DFT results

| compound | method | normal stiffness [GPa/nm] | shear stiffness [GPa/nm] | gap between the layers' outermost nuclei [Å] |
|---|---|---|---|---|
| TaSe2I2 (2L) | r2SCAN+rVV10 | 36.1 | 8.4 | 2.632 |